First-principles data

| compound | symmetry | case | functional | remark | surface energy [J/m²] |
|---|---|---|---|---|---|
| Ca3IrZn2 | Pnma | (102) surface | r2SCAN | - | 0.64 |
| Heusler Co2FeGe | Fm-3m | (331) surface | r2SCAN | - | 2.23 |
| YMn2Si2(100) surface | I4/mmm | 3.8 Å film | TM | doubtful: it includes the strain energy of another functional's geometry | 2.41 |
| Li2GaGe(01-12) surface | P-3m1 | - | PBEsol | - | 0.56 |
| CoPt2Al4(0001) surface | R-3m | 6.8 Å film | r2SCAN+SOC | - | 1.56 |
| BaB4O7 | Pnma | (001) surface, ending in 4 O over BaB4O3 | r2SCAN | - | 0.81 |
| HgC4N3H5Cl2 | P21/m | (011) surface, ending in half a plane of Hg over H | r2SCAN+rVV10 | - | 0.20 |
| Ge3C(11-20) surface | R-3m | 5.4 Å film | r2SCAN | - | 0.62 |
| Cr2TiS4(20-1) surface | C2/m | S-terminated, with Cr beneath | r2SCAN | - | 0.49 |
| AuGeTe(010) surface | Pmn21 | - | r2SCAN+D4 | - | 0.16 |
| Al2TaS6(20-21) surface | P-31m | - | r2SCAN+D4 | - | 0.31 |
| DyRh2Ge2(101) surface | I4/mmm | terminated by half a plane of Dy, with Rh beneath | r2SCAN | - | 1.69 |
| YScZn2Sn2(0001) surface | P63/mmc | terminated by half a plane of Y, with Sn beneath | r2SCAN | - | 1.28 |
| wurtzite MnO | P63mc | (11-20) surface | r2SCAN | - | 1.09 |
| CsLiCd3O4(010) surface | Cm | 3.7 Å film | PBEsol | - | 0.45 |
| ScHf4NbSi4(012) surface | Pm | - | r2SCAN | - | 2.06 |
| ordered Sn0.5Ge0.25Si0.25(114) surface | I-42d | - | r2SCAN | may be polar | 0.97 |
| KNa4(CN2)2(N3) | C2/m | (110) face | r2SCAN | may be polar | 0.70 |
| In2SbP | I-42d | (102) surface | r2SCAN+rVV10 | - | 0.67 |
| gugiaite (Ca2BeSi2O7) | - | (201) face | r2SCAN | - | 1.17 |
| Au2GeF8(01-1) surface | P-1 | - | r2SCAN+rVV10 | - | 0.17 |
| Mg6GeO8 | Fm-3m | (210) surface | r2SCAN | - | 1.73 |
| MgSn3Te4(001) surface | P4/mmm | terminated by half a plane of SnTe, with Sn beneath | r2SCAN+rVV10 | - | 0.35 |
| RhAl3(11-20) surface | P63/mmc | 4.3 Å film | r2SCAN | - | 1.46 |